Q: What does r2SCAN+rVV10 give for orthorhombic PdF4(110) with a rhombohedral Al4C3(0001) overlayer?
A: The work of separation is 3.29 J m⁻², the minimum atom–atom distance between film and substrate is 1.67 Å and the interfacial dipole is -4.38 eV.

Q: What does r2SCAN+rVV10 give for Fm-3m CoSi2(111) on P-3c1 Mg4Ta2O9(0001) (remark: this method failed a lab check: work of separation)?
A: The work of separation is 0.58 J m⁻².

Task: estimate the r2SCAN+rVV10 result for hexagonal MoSe2(0001) with a cubic YPt3(111) overlayer (remark: this method failed a lab check: work of separation).
Answer: work of separation 1.17 J m⁻²

Q: What does r2SCAN+rVV10 give for W(110) on CaWO4(001) (scheelite structure) (remark: this method failed a lab check: a work of adhesion's change between two substrates)?
A: The work of separation is 1.53 J m⁻², the effective work of adhesion min(W_sep, 2γ_metal) is 1.53 J m⁻² and the wetting angle θ is 128 deg.

Task: estimate the r2SCAN+rVV10 result for tetragonal ZrO2(101) with a zircon-type GdVO4(100) overlayer.
Answer: work of separation 1.32 J m⁻², minimum atom–atom distance between film and substrate 2.11 Å and interfacial dipole 0.39 eV

Q: What does r2SCAN+rVV10 give for Fm-3m LaMg3(110) on Fm-3m Cu(110), fit 3?
A: The work of separation is 2.54 J m⁻², the minimum atom–atom distance between film and substrate is 2.48 Å and the V_CPD is -0.949 eV.

Q: What does r2SCAN+rVV10 give for triclinic HfZrO4(001) [baddeleyite (001)] with a tetragonal Ir3Si(001) overlayer (remark: this method failed a lab check: work of separation)?
A: The work of separation is 1.89 J m⁻².

Task: estimate the r2SCAN+rVV10 result for orthorhombic Sb2Se3(100) with a cubic ScAl3(110) overlayer (remark: this method failed a lab check: work of separation).
Answer: work of separation 1.69 J m⁻²

Task: estimate the r2SCAN+rVV10 result for Im-3m Na(100) on Pnma SrCaSi(001), fit 3 (remark: this method failed a lab check: work of separation).
Answer: work of separation 0.625 J m⁻²

Q: What does r2SCAN+rVV10 give for cubic LiZn(100) with a cubic LaSe(100) overlayer?
A: The work of separation is 1.18 J m⁻², the minimum atom–atom distance between film and substrate is 2.55 Å and the V_CPD is -1.04 eV.

Task: estimate the r2SCAN+rVV10 result for Cmcm Ca3VN3(010) on P63/mmc WSe2(0001).
Answer: work of separation 0.572 J m⁻², minimum atom–atom distance between film and substrate 3.09 Å and interfacial dipole -1.72 eV

Q: What does r2SCAN+rVV10 give for spinel ZnRh2O4(110) with a cubic BeSe(110) overlayer?
A: The work of separation is 1.98 J m⁻², the minimum atom–atom distance between film and substrate is 1.50 Å and the interfacial dipole is 0.0490 eV.

Q: What does r2SCAN+rVV10 give for α-BaCu2S2(100) with a hexagonal MnTe(10-10) overlayer, fit 2?
A: The work of separation is 0.683 J m⁻², the minimum atom–atom distance between film and substrate is 2.36 Å and the interfacial dipole is 1.59 eV.

Q: What does r2SCAN+rVV10 give for orthorhombic MoO3(100) with a cubic BP(110) overlayer?
A: The work of separation is 1.06 J m⁻², the minimum atom–atom distance between film and substrate is 1.42 Å and the interfacial dipole is -1.32 eV.

Task: estimate the r2SCAN+rVV10 result for P63/mmc GaSe(0001) on Cmcm Ta3N5(001).
Answer: work of separation 0.42 J m⁻², minimum atom–atom distance between film and substrate 2.98 Å and interfacial dipole -0.49 eV

Q: What does r2SCAN+rVV10 give for hexagonal GaN(10-10) with a hexagonal Nb2GaC(0001) overlayer (remark: this method failed a lab check: work of separation)?
A: The work of separation is 3.74 J m⁻².